rhombohedral Ac₂NiMnO₆ (space group No. 148) by r2SCAN+U fit to orders, Monte Carlo => Curie temperature from energy mapping 332 K